Calculations on the (210) surface of BaSi2O5 (Pnma) (ending in half a plane of O over O and Ba, from the bulk band edges) with r²SCAN yield a conduction band minimum below the vacuum level of 1.81 eV.

Calculations on a cubic Bi12SiO20(110)/cubic C(110) junction with r2SCAN+rVV10 yield a minimum interfacial distance of 1.35 Å.

With r2SCAN+U+rVV10, we obtain for Cs2WCl4F2 (C2/m) a closest W–F contact distance of 1.94 Å, a closest W–Cl contact distance of 2.42 Å and a closest Cs–F contact distance of 3.02 Å.

With r2SCAN+U+rVV10, we obtain for the (40-1) face of FeBrCl2 (C2/c) a γ_surf of 0.16 J m⁻².

Calculations on the point defect C_O in AgZnPO4 (P2_1) (2a position with (x, y, z) = (0.33, 0.47, 0.16)) with HSE06 yield a double donor level (2+/+) above Ev of 0.74 eV, a double donor level (2+/+) below Ec of 3.15 eV, a donor level (+/0) above Ev of 0.90 eV, a donor level (+/0) below Ec of 2.99 eV, an acceptor level (0/−) above Ev of 2.58 eV and an acceptor level (0/−) below Ec of 1.31 eV.

Calculations on ZrPdZnIn (F-43m) with r²SCAN yield an average net Bader charge per Zr atom of 1.48 e, an average net Bader charge per Pd atom of -1.19 e, an average net Bader charge per Zn atom of -0.38 e and an average net Bader charge per In atom of 0.09 e.

With r²SCAN, we obtain for NdZnSi (P-6m2) a shear modulus G of 69 GPa and a Young modulus of 163 GPa.

Calculations on I-42d ZnSiAs2(100) on F-43m CuCl(100), fit 2 with r2SCAN+rVV10 with dielectric-dependent hybrid r2SCAN band edges (remark: this method missed its lab check) yield a band offset VBM(film) − VBM(substrate) of 1.14 eV and a band offset CBM(film) − CBM(substrate) of -0.14 eV.

With r²SCAN, we obtain for SrPbF6 (Fm-3m) a 6s-projected electron count per Pb site in the occupied bands of 0.7, a Pb 6s-band center vs. VBM (occupied states) of -5.38 eV, a 6p-projected electron count per Pb site in the occupied bands of 0.6, a Pb 6p-band center vs. VBM (occupied states) of -2.19 eV, a 2p-projected electron count per F site in the occupied bands of 5.6 and a F 2p-band center vs. VBM (occupied states) of -0.73 eV.

With r2SCAN and r2SCAN+rVV10, we obtain for Ce(SO4)2·4H2O (Fddd) a static k value of 11.0.

Calculations on Ca3Pt2Bi3 (Cmcm) with r2SCAN+rVV10 yield an optical dielectric constant (real part, 633 nm) of 3.6 and an imaginary part of the dielectric function at 633 nm of 16.

Calculations on cubic TiRu(100) on top of orthorhombic SiSe2(010) with r2SCAN+rVV10 with HSE06 band edges (remark: this method failed a lab check: a barrier's change between two metals on one substrate) yield an n-SBH of 0.96 eV and a p-SBH of 1.70 eV.

Calculations on CaLa2Te4 (P2/m) (at T = 300 K) with r2SCAN+rVV10 yield a κL along a of 1.9 W/(m K), a κ_lat (b axis) of 3.0 W/(m K) and a lattice thermal conductivity κl in the c direction of 2.4 W/(m K).

With r2SCAN+SOC, we obtain for MgHg2Cd2Se5 (I-4m2) (remark: The undoped crystal's own electrons and holes change the coefficient by 10 μV/K or more up to 10¹⁸ per cm³ at 600 K and up to 10¹⁹ at 900 K, and the second set's often at heavier doping and lower temperature too. Those values, of which some even have their sign reversed, hang on the gap, and on giving electrons and holes the same relaxation time. r2SCAN usually makes a gap too narrow. HSE06 gives these bands a gap of 0.87 eV) a ratio of electrical conductivity to relaxation time at 300 K without doping of 0.00019 ×10¹⁸ per Ω m s, a ratio of electrical conductivity to relaxation time at 600 K without doping of 0.046 ×10¹⁸ per Ω m s and a ratio of electrical conductivity to relaxation time at 900 K without doping of 0.34 ×10¹⁸ per Ω m s.

With HSE06, we obtain for CuGaTeS (Cc) (-1% biaxial strain in the (001) plane) a distance from Cu to its farthest first-shell neighbor of 2.601 Å and an εzz (z normal to the (001) plane) of 1.110 %.

With r²SCAN, we obtain for ScNb2C3 (Pnma) a shear modulus G of 201 GPa, a Young modulus of 482 GPa, a Poisson's ratio ν of 0.20, a crystal density of 6.42 g/cc, a bulk modulus of elasticity of 266 GPa and an elastic anisotropy index Aᵁ of 0.04.

With r2SCAN+rVV10, we obtain for a hexagonal VB2(10-12)/tetragonal HgCdTe2(001) [zincblende (100)] junction a minimum interfacial distance of 2.55 Å and an interface dipole of -0.53 eV.

With HSE06, we obtain for NaLi2Zr3Rh3Sn3 (Imm2) (remark: without LO-TO splitting) a highest optical phonon frequency at Γ of 401 1/cm.

With PBEsol, we obtain for the (010) surface of ZrCoSi (P21/m) (7.5 Å film) a N(E) within ~0.2 eV of EF of 0.838 states/eV per atom.

With r2SCAN+rVV10 and r2SCAN, we obtain for CdSe (R3m) a highest thickness-shear piezoelectric coupling K² of 2.9 %, a largest thin-film piezoelectric coefficient e31,f of 0.31 C m⁻² and a highest piezoelectric harvester figure of merit of 1.1 GPa.

Calculations on Ni3HfO5 (Cm) with r2SCAN+U yield a crystal density of 7.58 g/cc and an E_hull (compound itself excluded from the hull) of 121 meV/atom.

Calculations on Cs2NaTiCl6 (Fm-3m) (pressurized to 1.5 GPa) with SOGGA11 yield a spin polarization near the Fermi level of 100 % and a maximum site-projected spin moment of 0.891 Bohr magnetons.

Calculations on Ho2PdGe6 (Amm2) with r²SCAN yield an optical dielectric constant (real part, 633 nm) of -2.8 and an imaginary part of the dielectric function at 633 nm of 23.

Calculations on BaIrGe3 (Fmm2) with HSE06 yield a theoretical band gap of 0.00 eV.

Calculations on In7Bi (Fm-3m) with r²SCAN yield a total DOS at the Fermi energy calculated with SOC of 0.45 per eV per atom.

With HSE06, we obtain for AlB2P2As (Imm2) (pressurized to 2.5 GPa) a theoretical band gap of 0.90 eV.

Calculations on the (001) surface of Sr2CaTeO6 (P21/c) (ending in O over 2 Sr, from the bulk band edges) with r²SCAN yield a conduction band minimum below the vacuum level of 0.56 eV.

With r²SCAN, we obtain for RbKZnSn (P2_1/m) (biaxially strained by +3.6% in the (001) plane) a lowest q = 0 optical phonon frequency ν_opt (minus sign if imaginary) of 40.48 1/cm.

With PBEsol, we obtain for Ac4Cd3In5 (P3m1) a compression modulus of 53 GPa.

With DD-RSH-CAM, we obtain for the point defect Nb_Hf in HfTiO4 (P-1) an emission FWHM at 300 K for hole capture in charge state 0 of 0.68 eV.

With r²SCAN, we obtain for Ni5InGa2 (I4/mmm) a shear modulus G of 48.9 GPa, a Young modulus of 134 GPa, a Poisson's ratio ν of 0.37, a crystal density of 9.27 g/cc, a bulk modulus of elasticity of 174 GPa and an elastic anisotropy index Aᵁ of 5.5.

With r²SCAN, we obtain for Mg2MnAu9 (P4/mmm) an electronic density of states at the Fermi level N(EF) of 0.31 per eV per atom.